Calculated properties

DFT (r2SCAN) run on GeP in C2/m finished: cell volume V = 1067 Å³, number of formula units Z = 20
DFT (r2SCAN) run on VMgSiO4 in Imma, No. 74 finished: cell volume V (Z = 4) = 270.2 Å³
r²SCAN+D3 run on Al4W in Cm, No. 8 finished: cell volume V = 468.0 Å³, number of atoms in the cell = 30
DFT (PBEsol) run on BiOsBa2O6 in R-3, No. 148 (remark: not the ground state) finished: cell volume V (hexagonal axes) = 454.0 Å³, number of formula units Z = 3
DFT (PBE) run on titanium monoarsenide in P63/mmc, No. 194 finished: cell volume V = 139.9 Å³, number of atoms in the cell = 8
DFT (r2SCAN) run on Sc3LiO4 in Pm-3m, No. 221 finished: cell volume V (Z = 1) = 82.88 Å³
WC run on ZnAuAgSiTe4 in I-4, No. 82 finished: cell volume V = 462.3 Å³, number of formula units Z = 2
DFT (PBEsol) run on MgSr in Pm-3m, No. 221 finished: cell volume V (2 atoms) = 70.66 Å³, volume per atom = 35.33 Å³
DFT (LDA) run on Zn2Pu in Fd-3m, No. 227 finished: cell volume V (24 atoms) = 407.8 Å³, volume per atom = 16.99 Å³
DFT (r2SCAN) run on Cu2MnS2 in C2 finished: cell volume V = 344.4 Å³, number of formula units Z = 4
DFT (PBE) run on Zr6Hf2C3N5 in C2, No. 5 finished: cell volume V = 395.9 Å³, number of atoms in the cell = 32, volume per atom = 12.37 Å³
HSE12s run on Al3VZr2 in R-3m, No. 166 (remark: doubtful) finished: cell volume V (hexagonal axes) = 324.1 Å³, number of atoms in the cell = 18
DFT (PBEsol) run on CuAgI2 in R-3m, No. 166 finished: cell volume V (hexagonal axes) = 291.3 Å³, number of atoms in the cell = 12, volume per atom = 24.27 Å³
DFT (PBEsol) run on NbCoNiSi2 in I-4m2 finished: cell volume V = 125.6 Å³, number of atoms in the cell = 10
DFT (r2SCAN) run on Ba3Si6O12N2 in P-3 finished: cell volume V (23 atoms) = 317.9 Å³, volume per atom = 13.82 Å³
PET-OMat-S (machine-learned potential) run on MgAl in R-3m finished: cell volume V (hexagonal axes, 6 atoms) = 116.6 Å³, volume per atom = 19.44 Å³
DFT (PBEsol) run on ScNaSe2 in R-3m, No. 166 finished: cell volume V (hexagonal axes) = 269.7 Å³, number of atoms in the cell = 12
DFT (PBEsol) run on Rb2Mg3SiAs4 in C222 finished: cell volume V = 528.1 Å³, number of formula units Z = 2
Stillinger-Weber (force field) run on Zn3HgS2Se2 in Pm, No. 6 finished: cell volume V = 180.9 Å³, number of formula units Z = 1, volume per atom = 22.61 Å³
PET-OMat-S (machine-learned potential) run on UAg2Tl2Se4 in C2/m finished: cell volume V (18 atoms) = 488.4 Å³
DFT (r2SCAN) run on Al7PdBa2 in P-4m2, No. 115 finished: cell volume V = 230.6 Å³, number of formula units Z = 1, volume per atom = 23.06 Å³
DFT (r2SCAN) run on La6Co13Sb in I4/mcm finished: cell volume V (80 atoms) = 1516 Å³
DFT (r2SCAN) run on ThNiAl2Si in I4mm finished: cell volume V = 176.8 Å³, number of atoms in the cell = 10, volume per atom = 17.68 Å³
DFT (r2SCAN) run on Co4Si in P-3m1, No. 164 finished: cell volume V (Z = 1) = 59.10 Å³
DFT (r2SCAN) run on NiFeSi2 in Fm-3m, No. 225 finished: cell volume V (Z = 4) = 173.8 Å³
PW91 run on OsO2 in P42/mnm finished: cell volume V = 66.02 Å³, number of formula units Z = 2, volume per atom = 11.00 Å³
DFT (r2SCAN) run on Rh3ScSb in I4mm, No. 107 finished: cell volume V (Z = 2) = 182.9 Å³, volume per atom = 18.29 Å³
PET-OMAD-S (machine-learned potential) run on NaCl-type scandium monobismuthide finished: cell volume V = 209.2 Å³, number of atoms in the cell = 8
EAM (force field) run on Cu2Pd in C2/m, No. 12 finished: cell volume V (12 atoms) = 155.6 Å³
DFT (r2SCAN) run on Cs2PdICl5 in I4mm finished: cell volume V (18 atoms) = 583.9 Å³
DFT (r2SCAN) run on SrNi2SnSb in P4/nmm finished: cell volume V = 204.7 Å³, number of atoms in the cell = 10
DFT (r2SCAN) run on PtO in P42/mmc finished: cell volume V (Z = 2) = 51.52 Å³, volume per atom = 12.88 Å³